Simulation summary

* non-crystalline 88.9SnO2-11.1Al2O3 (mol%): r2SCAN+rVV10 (remark: a learned potential made the glass) Cahill minimum lattice thermal conductivity at 300 K 1.0 W/(m K), high-temperature k_min from the Cahill model 1.2 W/(m K), longitudinal acoustic velocity 5.54 km s⁻¹, shear wave velocity 2.85 km s⁻¹
* C15 ErPt2: r²SCAN (remark: metallic, and in good metals electrons carry most of the heat) B/G ratio 2.27, longitudinal acoustic velocity 4.18 km s⁻¹, transverse sound velocity 2.20 km s⁻¹, average speed of sound 2.46 km s⁻¹, Debye temperature (ΘD) 278 K, minimum lattice thermal conductivity 0.69 W/(m K)
* PbSe2 (I4/mcm), -1.5% uniaxial strain along [100]: optB88-vdW lowest optical-branch frequency at the BZ center (negative for an imaginary mode) -29.52 1/cm
* Bi4S3 (R-3m): LDA mean density of states in a window of roughly ±0.4 eV centred on EF 0.158 states/eV per atom
* diamond (C), As_{C}–O_{C} pair: r²SCAN (remark: As_C–O_C(0) has rearranged away from the named sites) E_bind (positive means attraction) for (As_{C}-O_{C})^0 formed from As_{C}^+ + O_{C}^- 3.67 eV
* RhAu8 (I4/mmm): r²SCAN Rh-site Vzz 0.62 ×10²¹ V/m², EFG asymmetry parameter η at the Rh site 0.00
* FePt(001) [P4/mmm]/VN(100) [Fm-3m] interface: r2SCAN+rVV10 shortest nearest-neighbor distance across the interface 1.91 Å
* I4/mmm Rb2HgO2(001) on Pm-3m CsPbBr3(100): r2SCAN+rVV10 with HSE06 band edges ΔEv (Rb2HgO2 relative to CsPbBr3) -1.75 eV, ΔEc (Rb2HgO2 relative to CsPbBr3) 0.621 eV
* Ba3(PSe4)(PO4) (P-1): r²SCAN average Bader volume of Ba 26.2 Å3, average Bader volume of P 8.6 Å3, average Bader volume of O 16.2 Å3, average Bader volume of Se 35.0 Å3
* MgPo(BO3)2 (R-3): r2SCAN shifted to the HSE06 gap absorption threshold for vertical transitions at α = 1 μm⁻¹ 5.33 eV, computed onset–gap separation (E_onset − E_gap) 0.21 eV, absorption threshold for vertical transitions at α = 10 μm⁻¹ 5.33 eV, absorption coefficient at 589 nm from direct transitions 0.00 per μm, ideal PCE at 0.5 μm absorber thickness (direct transitions only) 0.0 %
* Zr8O3N2 (C2/m): r²SCAN stiffness coefficient c11 316 GPa, stiffness coefficient c12 107 GPa, stiffness coefficient c13 120 GPa, stiffness coefficient c22 344 GPa, stiffness coefficient c23 115 GPa, stiffness coefficient c33 305 GPa
* PbSc2Se4 (P2/m): the study of doping limits (r2SCAN, against HSE06's band edges) p-type pinning energy relative to the VBM 0.18 eV, n-type Fermi-level pinning position below the conduction band edge 0.72 eV